Calculated properties

## InGa2Al3Sb6 (Pmm2)
MS-PBEl results
cell volume (12 atoms): 367.2 Å³

## alpha-Ca2SiO4 (P-3m1)
r2SCAN results
volume of the conventional unit cell: 194.9 Å³
number of formula units Z: 2